Compound, Symmetry, Functional, Result
triclinic Y13Gd3O23, P1, r2SCAN, volume of the conventional unit cell (39 atoms) 604.1 Å³
trigonal MgHgSe2, P3m1, PET-MAD-S 1.6 (machine-learned potential), cell volume 112.3 Å³; number of formula units Z 1
monoclinic Pd3Ca2Sb2, C2/m, r2SCAN, unit cell volume 304.6 Å³; number of formula units Z 2; volume per atom 21.76 Å³
Mo, -, PBE, conventional cell volume 31.52 Å³; number of atoms in the cell 2
trigonal Al2GaZn2, P-3m1, LDA, cell volume V 84.07 Å³; number of formula units Z 1
orthorhombic CoCa2O4, Immm, r²SCAN+U, unit-cell volume (14 atoms) 159.2 Å³
monoclinic MnPbBr2I2, C2/m, LDA+U, cell volume (12 atoms) 388.2 Å³
rhombohedral Ni2ZnGeO5, R-3m, r²SCAN+U, "cell volume (hexagonal axes, Z = 24) 2160 Å³"
Nd3Ni13B2, P6/mmm, vdW-DF-cx, unit cell volume (18 atoms) 231.5 Å³
tetragonal ScLaSi, P4/nmm, r2SCAN, cell volume V 153.4 Å³; number of formula units Z 2; volume per atom 25.56 Å³
MgAl2ZrO6, P-3m1, r2SCAN, conventional cell volume 105.5 Å³; number of atoms in the cell 10
Ba4Mg, I4/mmm, r2SCAN, volume of the conventional unit cell (10 atoms) 578.0 Å³
orthorhombic Zn4HgS3Se2, Imm2, r2SCAN, cell volume 440.1 Å³; number of formula units Z 2
monoclinic Hf2Br6Cl, C2, r²SCAN+rVV10, volume of the conventional unit cell 1129 Å³; number of atoms in the cell 36
trigonal Sn3HfSSe7, P3m1, rVV10, volume of the conventional unit cell 316.2 Å³; number of formula units Z 1
tetragonal ordered Ga0.5Al0.5N, P-4m2, SevenNet-0 (machine-learned potential), cell volume V 89.24 Å³; number of atoms in the cell 8
Al4AsP3, P-4m2, PBEsol, cell volume V 168.4 Å³; number of formula units Z 1
rhombohedral Sn5Pt5Zr4Sc, R3m, r2SCAN, "volume of the unit cell (hexagonal axes, Z = 3) 973.8 Å³; volume per atom 21.64 Å³"
monoclinic MoFeSi2, P21, MACE-MPA-0 (machine-learned potential), volume of the conventional unit cell (8 atoms) 104.0 Å³
monoclinic Ge7C, Cm, HSE06, conventional cell volume (Z = 2) 317.0 Å³
C8H12Cd2O11, P-1, r²SCAN+rVV10, cell volume (Z = 2) 593.3 Å³
rhombohedral ScCl3, R-3, PET-OMat-S+D3(BJ) (machine-learned potential), "unit cell volume (hexagonal axes, 24 atoms) 618.3 Å³"
monoclinic Mo5V2Nb5, C2/m, r2SCAN, unit cell volume 386.9 Å³; number of atoms in the cell 24
ScNaS2, R-3m, PET-MAD-S 1.6+D3(BJ) (machine-learned potential), volume of the conventional unit cell (hexagonal axes) 236.1 Å³; number of atoms in the cell 12